| Formula | Space group | Method | Result |
|---|---|---|---|
| Pb2FeNbO6 | P4/mmm | PBEsol | conventional cell volume 123.7 Å³; number of atoms in the cell 10 |
| BaSrZrPbO6 | #47 | PBEsol | conventional cell volume (10 atoms) 148.7 Å³ |
| ordered K0.5Na0.5CuSe | #164 | HSE06 | conventional cell volume (6 atoms) 134.7 Å³ |
| Sn2Ge5Si5 | #156 | GFN1-xTB (tight binding) | conventional cell volume (12 atoms) 294.4 Å³ |
| MgGa2SnO6 | #164 | PET-OMat-S+D3(BJ) (machine-learned potential) | conventional cell volume (10 atoms) 120.1 Å³ |
| ordered InP0.4As0.6 | #5 | GFN1-xTB (tight binding) | conventional cell volume 548.0 Å³; number of atoms in the cell 20 |
| RuOs3AlSi3 | #146 | r2SCAN | conventional cell volume (hexagonal axes, 24 atoms) 321.1 Å³; volume per atom 13.38 Å³ |
| ordered Al0.75Ga0.25P | #215 | GFN1-xTB (tight binding) | conventional cell volume 173.2 Å³; number of atoms in the cell 8; volume per atom 21.65 Å³ |
| TlCdSbBr6 | #149 | HSE06 | conventional cell volume 336.0 Å³; number of formula units Z 1 |
| Ge2Si | #156 | PET-OMat-S (machine-learned potential) | conventional cell volume 135.3 Å³; number of atoms in the cell 6 |
| zinc-blende CdSe | #216 | r2SCAN | conventional cell volume (Z = 4) 231.3 Å³; volume per atom 28.91 Å³ |
| CsRbH2 | #166 | PET-OMAD-S+D3(BJ) (machine-learned potential) | conventional cell volume (hexagonal axes) 314.1 Å³; number of formula units Z 3 |
| YPbPSe | #123 | PET-OMAD-S (machine-learned potential) | conventional cell volume (Z = 1) 100.0 Å³ |
| NiAl3 | R-3m | PBE | conventional cell volume (hexagonal axes) 174.9 Å³; number of atoms in the cell 12 |
| ScZr2N3 | #164 | AM05 | conventional cell volume (Z = 1) 69.48 Å³; volume per atom 11.58 Å³ |
| ZrNiCuIn | F-43m | LDA | conventional cell volume (16 atoms) 239.6 Å³ |